First-principles data

formula, symmetry, case, theory, result
GaZr4N3, P63/mmc, -, r2SCAN, convex hull distance ΔE_hull 33 meV/atom; cohesive energy of the solid 6.61 eV atom⁻¹; N(E_F) 0.24 per eV per atom; γ_bare 4.56 mJ/(mol K²); theoretical density 7.03 g/cm3
ordered Mg0.2Zn0.8Pt, P4/mmm, -, r2SCAN, convex hull distance ΔE_hull 6 meV/atom; cohesive energy of the solid 4.29 eV atom⁻¹; N(E_F) 0.20 per eV per atom; γ_bare 0.96 mJ/(mol K²); theoretical density 14.55 g/cm3; ΔH_f (incl. SOC) -0.655 eV atom⁻¹
Ti4IrZn, C2/m, -, r2SCAN, convex hull distance ΔE_hull 31 meV/atom; cohesive energy of the solid 5.02 eV atom⁻¹; N(E_F) 0.72 per eV per atom; γ_bare 10.14 mJ/(mol K²); theoretical density 7.94 g/cm3; ΔH_f (incl. SOC) -0.465 eV atom⁻¹
RhIrPd2, R3m, -, r2SCAN, convex hull distance ΔE_hull 76 meV/atom; cohesive energy of the solid 5.13 eV atom⁻¹; N(E_F) 1.19 per eV per atom; γ_bare 11.24 mJ/(mol K²); theoretical density 14.62 g/cm3; ΔH_f (incl. SOC) 0.053 eV atom⁻¹
Sc6MnAs2, -, "slab model of the (10-10) surface, about 12 Å thick (on the ordered crystal's own axes)", PBEsol+DMFT, electronic specific-heat coefficient γ 17.442 mJ/(mol K²)
chalcopyrite copper aluminium diselenide (CuAlSe2), -, -, r2SCAN, average linear thermal expansion coefficient at 300 K 7.997 10⁻⁶/K; mode-averaged Grüneisen parameter at T = 300 K 0.982; heat capacity C_p at 300 K 92.32 J/(mol K); S(298.15 K) 133.00 J/(mol K)
Zr2ScAl9, P-3m1, -, r2SCAN, average linear thermal expansion coefficient at 300 K 10.92 10⁻⁶/K; mode-averaged Grüneisen parameter at T = 300 K 1.585; heat capacity C_p at 300 K 273.2 J/(mol K); S(298.15 K) 285.0 J/(mol K)
MgZrSb, I4/mmm, -, r2SCAN, convex hull distance ΔE_hull 48 meV/atom; cohesive energy of the solid 3.91 eV atom⁻¹; N(E_F) 0.47 per eV per atom; γ_bare 3.33 mJ/(mol K²); theoretical density 5.59 g/cm3; ΔH_f (incl. SOC) -0.589 eV atom⁻¹